DFT results

compound	symmetry	method	result
Ti2WNi	Fm-3m	MACE-MPA-0 (machine-learned potential)	unit cell volume 235.1 Å³; number of atoms in the cell 16
LaRu2Ge2	I4/mmm	optB88-vdW	cell volume V 194.1 Å³; number of atoms in the cell 10
AgZnInSe3	I-42d	HSE06	cell volume V (48 atoms) 1268 Å³; volume per atom 26.41 Å³
PbZrO3	R3c	PET-OMat-S (machine-learned potential)	unit cell volume (hexagonal axes, Z = 6) 444.2 Å³
ordered TlIn0.25Ga0.75Se2	P-42m	PBEsol	cell volume (16 atoms) 412.4 Å³
In7NP6	I-4m2	PBEsol	unit cell volume (Z = 2) 663.9 Å³; volume per atom 23.71 Å³
In2TeS4	C2/m	HSE06+D3	volume of the unit cell 384.2 Å³; number of formula units Z 2
ScTiP2	I41/amd	PET-OMAD-S (machine-learned potential)	cell volume 260.7 Å³; number of formula units Z 4
HfNb2Zn	P4/mmm	r2SCAN	unit cell volume (4 atoms) 71.52 Å³
Fe3CoNi4	P4/mmm	r2SCAN	conventional cell volume 87.92 Å³; number of formula units Z 1; volume per atom 10.99 Å³
CaPdGe2	Cmcm	PBEsol	unit cell volume 299.7 Å³; number of formula units Z 4
NaLiTe	P-62m	MACE-MPA-0 (machine-learned potential)	cell volume 224.1 Å³; number of formula units Z 3
Ga2AlAs3	Imm2	PBEsol	unit cell volume 273.5 Å³; number of atoms in the cell 12
Na2Tm2B2TeO10	P21/c	r2SCAN	unit cell volume (34 atoms) 397.5 Å³
Sn2As2Te5	P-3m1	rVV10	unit cell volume 281.8 Å³; number of formula units Z 1; volume per atom 31.31 Å³
WMo2C3	P-6m2	MACE-MPA-0 (machine-learned potential)	volume of the conventional unit cell (Z = 1) 61.58 Å³
CsCu2IBrCl	P21/m	r²SCAN+rVV10	unit cell volume (12 atoms) 341.0 Å³
CuAl3	R-3m	EAM (force field)	unit cell volume (hexagonal axes) 347.2 Å³; number of formula units Z 6; volume per atom 14.47 Å³
CsRh10Al8Te2	P4/mmm	PBEsol	cell volume V (Z = 1) 345.0 Å³; volume per atom 16.43 Å³
ordered Ge0.25Si0.75	P3m1	r2SCAN	volume of the unit cell (4 atoms) 82.85 Å³
Ca2AgInSe4	I-42m	N12	unit cell volume 495.4 Å³; number of formula units Z 2
Al2O3 (alumina)	R3m	r²SCAN+SOC	volume of the conventional unit cell (hexagonal axes) 135.4 Å³; number of formula units Z 3
SrCaCuO3	Imm2	r²SCAN+U	unit-cell volume (Z = 2) 161.9 Å³
MgIrZn	Pnma	r2SCAN	conventional cell volume (12 atoms) 178.9 Å³